crystal	symmetry	system	method	formation energy with Fermi level in mid gap [eV]
double perovskite Ba2ScTaO6	Fm-3m	Nd incorporated on the Sc sublattice, at the chemical potential limit most favorable to the defect	r2SCAN with HSE06 band edges	0.93